1. K3Pr(PO4)2 [No. 11]: r2SCAN energy separation between the two lowest conduction bands 0.25 eV, valence-band hole effective mass 12 m_0, valence-band density-of-states effective mass 17 m_0, valence-band effective DOS at 300 K 1.7e+21 cm^-3